FePd2O6 in No. 162 by v2-sregTM -> largest single-site spin moment (m_max) 1.753 μB
C14H20MnN2S10 in No. 2 by PBEsol+SOC -> largest single-site spin moment (m_max) 4.307 μB, largest single-atom μ_orb (magnitude) 0.004 μB
Zr2FeIn3 in No. 194, cell parameters taken from Zr2FeAl3 by LDA+SOC (remark: doubtful) -> largest single-site spin moment (m_max) 0.080 μB
YMnB4 in No. 55 by GGA-PBE -> largest single-site spin moment (m_max) 0.980 μB